Ti6WAl5 (Cmmm, No. 65) by r2SCAN → unscreened intraband plasma energy 2.78 eV, minimum unscreened plasma energy over polarizations 2.39 eV, lowest plasmon excitation energy 17.11 eV, opaque-surface solar absorptance α_sol 42 %, luminous transmittance T_lum for a 10 nm thin film 20 %, width of the hyperbolic region 0.00 eV
Rb3LiCe2O6 (C2/m, No. 12) by r2SCAN → hull distance 49 meV/atom, E_coh per atom 4.99 eV atom⁻¹, crystal density 5.08 g/cm³
Mg2NiPt (I4/mmm, No. 139) by r2SCAN → unscreened intraband plasma energy 6.27 eV, minimum unscreened plasma energy over polarizations 5.67 eV, lowest plasmon excitation energy 14.24 eV, plasmonic figure of merit −ε′/ε″ at 633 nm 0.56, opaque-surface solar absorptance α_sol 32 %, luminous transmittance T_lum for a 10 nm thin film 29 %
Ba2PdPaO6 (P4/mmm, No. 123) by r2SCAN → PDOS(EF) of barium 5d orbitals per eV per atom of Ba 0.003, PDOS(EF) of palladium 4d orbitals per eV per atom of Pd 0.41, PDOS(EF) of protactinium 6d orbitals per eV per atom of Pa 0.005, PDOS(EF) of protactinium 5f orbitals per eV per atom of Pa 0.022, PDOS(EF) of oxygen 2p orbitals per eV per atom of O 0.043
BN(110) (F-43m) grown on InSe(0001) (P63/mmc) by r²SCAN+rVV10 → work of separation per unit area 0.333 J m⁻², minimum interfacial distance 3.25 Å, dipole-induced potential shift at the interface 0.0891 eV
C16H36Cu2F12N6O4P2 (P-1, No. 2) by r²SCAN+rVV10 → average QTAIM atomic volume of N 9.9 Å^3, average QTAIM atomic volume of H 6.0 Å^3, average QTAIM atomic volume of Cu 10.7 Å^3, average QTAIM atomic volume of C 7.6 Å^3, average QTAIM atomic volume of P 2.1 Å^3, average QTAIM atomic volume of O 16.3 Å^3
Sr3NiN2O (P4/mmm, No. 123), (001) in-plane biaxial strain of +1.5% by r2SCAN → total magnetic moment per atom 0.00 μ_B/atom
SrCoO6Br (P312), +1% uniaxial strain along [0001] by LDA → computed lowest direct bandgap 1.015 eV
Sr2PdAgIn4 (Amm2, No. 38) by r2SCAN → In 5p orbital occupancy per atom 2.4, barycentre of the filled part of the In 5p band referenced to the Fermi energy -2.40 eV
PdNiGe (P4/nmm, No. 129), (110) in-plane biaxial strain of +1.5% by HSE06 → volume per atom 13.6 Å³ per atom
barium manganese tetrafluoride (Cmc21, No. 36) by HSE06, Reuss's bound, as under hydrostatic pressure → incompressibility 54 GPa
LaRuSb2 (P4/nmm, No. 129) by r²SCAN+rVV10 → incompressibility 84 GPa
K2Ba2Fe3Ru5As4P4 (Cmm2, No. 35), double counting: fixed, bands: r2scan, kelvin: 600 by r²SCAN+DMFT at 600 K with a fixed double counting → magnetic-ion PDOS normalized to the total DOS at the poorer DMFT gap edge (0 when the gap is absent or determined by a wide band) 0.00 %
BP(110) (F-43m) grown on GaAs(110) (F-43m) by r²SCAN+rVV10 → work of separation per unit area 1.55 J m⁻², minimum interfacial distance 2.06 Å, dipole-induced potential shift at the interface 0.925 eV
Ba2Pt4InSb3 (P-4m2) by r2SCAN → imaginary dielectric function ε2 (interband only) at 3 eV 7.7, imaginary dielectric function ε2 (interband only) at 5 eV 7.3
Ag2Mo2O7 (P-1), F on O's site, site 2i at 0.17 0.05 0.67, in equilibrium with the phases into which the crystal would decompose by r²SCAN with HSE06 band edges (remark: further charges may be stable) → ΔEf(q = +1) with the Fermi energy at the VBM -1.15 eV, ΔEf(q = 0) with the Fermi energy at the VBM 0.95 eV, ΔEf(q = -1) with the Fermi energy at the VBM 4.09 eV
LaTa3O6 (P63/mcm, No. 193) by r2SCAN → crystal density 9.52 g/cm³, E_hull (compound itself excluded from the hull) 30 meV/atom, E_coh per atom 7.45 eV atom⁻¹
TaP(103) (I41md) grown on Cu(111) (Fm-3m) by r²SCAN+rVV10 → work of separation per unit area 2.85 J m⁻², minimum interfacial distance 2.21 Å, contact potential across the interface 0.0223 eV
Tl2ZrBr5F (I4mm) by r²SCAN+rVV10 → VB1–VB2 splitting 0.00 eV
Zr10Sn3Sb3 (P-62m, No. 189) by r2SCAN → shortest Zr–Zr bond length 2.88 Å, Zr–Sn nearest-neighbor distance 2.90 Å, Zr–Sb nearest-neighbor distance 2.91 Å
monosodium cyanamide (Pbcm, No. 57) by r2SCAN → Froehlich coupling parameter of the electron polaron 3.53, stabilisation energy of the electron polaron 169 meV, effective mass of the electron polaron 1.6 m0, hole–LO-phonon Fröhlich coupling αh 9.85, effective LO phonon energy ħω_LO 45 meV
LiInVCl6 (P-31c, No. 163) by HSE06 → max. abs. magnetic moment per V atom (within atomic spheres) 2.49 μ_B
NH4InCl3 (P1, No. 1) by r²SCAN+rVV10 → hull distance 17 meV/atom, E_coh per atom 3.19 eV atom⁻¹, crystal density 2.54 g/cm³
Rh4Pt2In2B (I4/mmm, No. 139) by r2SCAN → boron electric field gradient (EFG) asymmetry parameter 0.00, modulus of the boron nuclear quadrupole coupling e²Qq/h 0.170 MHz, highest ν_NQR(B) 0.085 MHz
Mg7Cd5O12 (P-3m1), gap: HSE06, wavelength: 589, thickness: 500 by r2SCAN → computed Kane energy at the minimum direct band gap 0.00 eV
Al6P2As3Sb (Pmm2) by DD-RSH-CAM → computed widest band gap in the vicinity of the Fermi level 1.584 eV, computed HOMO-LUMO gap 1.584 eV
ZnInAlO4 (Cmcm, No. 63), Zn on the In site by HSE06 (remark: further charges may be stable) → transition level ε(0/-) measured from the VBM 0.68 eV, transition level ε(0/-) measured down from the CBM 2.65 eV
double perovskite Ba2MgMoO6 by HSE06 → longitudinal sound speed in the polycrystalline material 6.248 km s⁻¹, polycrystalline shear wave velocity 3.610 km s⁻¹, elastic Debye temperature θD 505.3 K
olivine-type dicalcium germanate, neutral Ge-site vacancy, in the germanium-rich limit by r2SCAN → net moment change 0.0 μ_B
MgScAu2 (Fm-3m, No. 225) by r2SCAN → crystal density 10.46 g/cm³, mean nearest-neighbour (NN) spacing 2.879 Å, lattice parameter a 6.650 Å, Au-site bond length averaged over the 8 nearest neighbours 2.879 Å
La6Zn5Bi (Cmmm) by r2SCAN → real part of the dielectric constant at a wavelength of 633 nm -6.9, ε2 at 633 nm 22
HfTi2N (P63/mmc, No. 194), (10-13) face by r2SCAN → surface formation energy 2.02 J m⁻²